orthorhombic Ni₄Pd in Immm, orthorhombic; r²SCAN+SOC; MCA constant 0.065 MJ/m³; E_MAE 0.0058 meV per magnetic atom; spin magnetisation 0.67 T